Simulation summary

formula; space group; system; theory; result
LaYCu2O2Te2; P4mm; neutral O vacancy, O-rich; DFT-r2SCAN; energy of formation 6.62 eV
In(101) [I4/mmm] on ZnAl2O4(111) [Fd-3m]; -; -; r²SCAN+rVV10; minimum interfacial distance 2.24 Å
IrCo2Ni; -; thin film exposing the (11-20) face, thickness of about 8 Å, with substitution of the outermost Co by Rh; DFT-HSE06; "DOS within ~0.2 eV of EF 0.289 states/eV per atom; spin polarization near the Fermi level -13.64 %; maximum atom-resolved spin moment 2.293 μB"
monoclinic Rb2Ac2PaSe6; C2/m; -; DFT-HSE06; calculated Eg 2.38 eV